LAK gives PbO [Pnma] a computed band gap of 2.17 eV. When PbO (phase not stated) is measured, the band gap is 2.8 eV. r²SCAN predicts that Cd2O7Ta2 [Fd-3m] has a magnetic moment of 0.00 μB/atom. r²SCAN gives AsCsF4O [P2_1/c] a volume of 16.9 Å³/atom. r²SCAN predicts that Au4Sn4Zr3 [I-42m] has a nearest neighbours (Zr–Au) of 2.73 Å and a nearest neighbours (Au–Sn) of 2.75 Å.